Simulation summary

formula  symmetry  case  method  remark  theoretical energy band gap [eV]
Ca₂OTe  I4̄2d, #122  on the lattice of Cd2OTe  HSE06  -  2.67
Rb₂NaIrH₆  Fm3̄m, #225  -  r2SCAN  -  2.63
CsGdBeF6  P21/m  -  HSE06  -  9.61
Na₂UF₆  P3̄, #147  -  HSE06  -  3.71
SrCu₂GaF₈  P1̄, #2  -  r2SCAN+U  -  0.00
La2PbAt2  P-3m1  -  HSE06  -  0.45
Sr2Mg0.5Ca0.5WO6  I4/m  random alloy  HSE06  The cell didn't keep the structure that is given, since the atoms of one kind of site moved 0.32 Å together, so its values are those of a distorted form  4.59
(112̄0) SrIrCuZn surface  R3m, #160  10.7 Å film  HSE06  -  0.00
K₃Ca₄F₁₂  Im3̄, #204  -  HSE06  -  0.00
LaCuSe₂  P2₁/c, #14  -  HSE06  -  1.72
Cu2ZnGe5P8  P-4  -  HSE06  -  0.51
K3AgO2  Pnnm  -  HSE06  -  3.06
Hf₄BiN₂  R3̄m, #166  -  HSE06+D3  -  0.00
Cs₂Sc₂HfS₆  C2/m, #12  -  HSE06  -  2.58
CaGdSeS  P4mm, #99  -  r2SCAN+SOC  not the ground state  0.00
Th₃Co  Pnma, #62  -  r2SCAN  -  0.00